Computed values

Formula	Space group	System	Method	Magnetic moment per atom [μ_B/atom]
MnCuZnAl	F-43m	-	r2SCAN	0.95
V₂FeSi₆	C222, orthorhombic	-	PBE	0.00
AcPt2Pb	Pmma	-	r2SCAN+rVV10	0.00
Th₂Ni	I4/mcm, tetragonal	-	PBE	0.00
CdP₄	P2₁/c, monoclinic	-	r2SCAN	0.00
orthorhombic perovskite KNbO₃	-	-	PBE	0.00
BaZnAsP	P4/nmm	-	r2SCAN+rVV10	0.00
RbNaMg2H6	P4/mmm	-	r2SCANh	0.00
Ba₃Co₃O₈	P-3m1, trigonal	-	r2SCAN+U	0.50
Li₂BeSiS₄	Pmn2₁, orthorhombic	-	r2SCAN	0.00
CsScO₂	Cmce, orthorhombic	-	PBE	0.00
Li₃Sr₃SbP₂	P-62m, hexagonal	-	PBE	0.00
PuMgNi4	F-43m	-	r2SCAN	0.67
Zn₂Al₃Sb₃Se₂	R3m, rhombohedral	-	HSE06	0.00
Y2Pt4CdIn	P4/mmm	-	r2SCAN	0.00
CrMnTe2	P-3m1	(10-10) surface, 10.6 Å film	PBE	1.89